Computed values

At the DFT-r2SCAN level, defect chalcopyrite CdGa2Se4 shows a cell volume of 365.5 Å³ and a number of formula units Z of 2. At the DFT-PBEsol level, AsCsZn (#63) shows a cell volume (12 atoms) of 357.6 Å³ and a volume per atom of 29.80 Å³. According to PET-OMat-S (machine-learned potential), B19 PtTi has a cell volume of 62.68 Å³ and a number of formula units Z of 2. At the DFT-r2SCAN level, C2NbTa (#166) shows a cell volume (hexagonal axes, 12 atoms) of 134.2 Å³ and a volume per atom of 11.18 Å³. According to r2SCAN+D3(BJ), Br2Zn (#164) has a cell volume of 75.14 Å³, a number of formula units Z of 1 and a volume per atom of 25.05 Å³. At the DFT-r2SCAN level, Ba5Re3O15Cl (P63cm) shows a cell volume (48 atoms) of 813.1 Å³. At the DFT-PBE level, Cs2PtI6 (Fm-3m) shows a cell volume of 1628 Å³, a number of atoms in the cell of 36 and a volume per atom of 45.23 Å³. At the DFT-PBEsol level, Co2Ni3Si10 (#71) shows a cell volume (Z = 2) of 380.5 Å³ and a volume per atom of 12.68 Å³. According to DFT-PBEsol, CrGeO4 (#109) has a cell volume (Z = 4) of 224.8 Å³. At the DFT-r2SCAN level, AuZn2Zr (#216) shows a cell volume (Z = 4) of 270.7 Å³. According to HSE06+D3, CuH (#216) has a cell volume of 60.80 Å³, a number of atoms in the cell of 8 and a volume per atom of 7.600 Å³. According to MACE-MPA-0 (machine-learned potential), tetragonal SrSnO3 (I4/mcm) has a cell volume (Z = 4) of 274.3 Å³.